With r2SCAN, we obtain for tetragonal Ti4NbOs2Cu (P4/mmm) a unit cell volume (8 atoms) of 120.9 Å³.

With HSE06, we obtain for tetragonal ZrNbRu2 (P4/mmm) a unit cell volume (Z = 1) of 64.93 Å³ and a volume per atom of 16.23 Å³.

Calculations on Ir3Te5Se (Cm) with r2SCAN yield a unit cell volume (18 atoms) of 422.0 Å³.

With PBE, we obtain for hexagonal magnesium silicon nitride (P-6m2) a unit cell volume of 40.12 Å³ and a number of atoms in the cell of 4.